* rhombohedral Ga3Y8Te4S (R-3m, no. 166): r2SCAN+rVV10 Fermi-level DOS including spin-orbit effects 0.42 per eV per atom
* monoclinic HfCe2Na3S6 (C2/m, no. 12): r²SCAN Fermi-level DOS including spin-orbit effects 0.45 per eV per atom
* monoclinic MnSb4 (C2/m, no. 12): r2SCAN+rVV10 Fermi-level DOS including spin-orbit effects 0.40 per eV per atom
* tetragonal AuPdNiSc (I-4m2, no. 119): r²SCAN Fermi-level DOS including spin-orbit effects 0.37 per eV per atom
* InGa5Sn (P4/mmm): r²SCAN Fermi-level DOS including spin-orbit effects 0.41 per eV per atom
* rhombohedral Fe3MnTa2 (R-3m, no. 166): r²SCAN Fermi-level DOS including spin-orbit effects 0.74 per eV per atom, cohesive energy with SOC 5.44 eV atom⁻¹
* tetragonal InPd9Sb2 (P4/mmm, no. 123): r²SCAN Fermi-level DOS including spin-orbit effects 0.34 per eV per atom
* HfTi2NiIr2Al3 (Amm2): r²SCAN Fermi-level DOS including spin-orbit effects 0.17 per eV per atom, cohesive energy with SOC 5.68 eV atom⁻¹
* orthorhombic IrNi3Y3 (Cmcm, no. 63): r²SCAN Fermi-level DOS including spin-orbit effects 0.63 per eV per atom, cohesive energy with SOC 5.10 eV atom⁻¹
* rhombohedral ordered W1.5Mo1.5Al (R32, no. 155): r²SCAN Fermi-level DOS including spin-orbit effects 0.44 per eV per atom
* rhombohedral Ir3NiB3 (R-3, no. 148): r²SCAN Fermi-level DOS including spin-orbit effects 0.39 per eV per atom, cohesive energy with SOC 6.24 eV atom⁻¹
* monoclinic Ga5Pt2Mg5 (C2/m, no. 12): r²SCAN Fermi-level DOS including spin-orbit effects 0.27 per eV per atom
* Zr3PdPt2Zn2In (Amm2): r²SCAN Fermi-level DOS including spin-orbit effects 0.56 per eV per atom
* rhombohedral Mo6CsTe7 (R-3, no. 148): r2SCAN+rVV10 Fermi-level DOS including spin-orbit effects 0.29 per eV per atom
* monoclinic SnInAu3 (P21/m, no. 11): r²SCAN Fermi-level DOS including spin-orbit effects 0.36 per eV per atom
* Pt2AlSi (P21/m): r²SCAN Fermi-level DOS including spin-orbit effects 0.31 per eV per atom, cohesive energy with SOC 5.42 eV atom⁻¹
* tetragonal InCuPt2 (I4/mmm, no. 139): r²SCAN Fermi-level DOS including spin-orbit effects 0.27 per eV per atom
* cubic HfGe (Fm-3m, no. 225): r²SCAN Fermi-level DOS including spin-orbit effects 0.22 per eV per atom
* Ta6V3Co3C2 (Imm2): r²SCAN Fermi-level DOS including spin-orbit effects 0.63 per eV per atom, cohesive energy with SOC 6.69 eV atom⁻¹
* rhombohedral AuNi3As8 (R-3, no. 148): r²SCAN Fermi-level DOS including spin-orbit effects 0.29 per eV per atom
* Y2AuGa (P4/mmm): r²SCAN Fermi-level DOS including spin-orbit effects 0.48 per eV per atom
* cubic Pt4IrU (F-43m, no. 216): r²SCAN Fermi-level DOS including spin-orbit effects 1.01 per eV per atom
* monoclinic Pt4Ni2Co3 (C2/m, no. 12): r²SCAN Fermi-level DOS including spin-orbit effects 0.72 per eV per atom, cohesive energy with SOC 4.95 eV atom⁻¹
* monoclinic MoSnO2 (P2/c, no. 13): r2SCAN+U+rVV10 Fermi-level DOS including spin-orbit effects 0.13 per eV per atom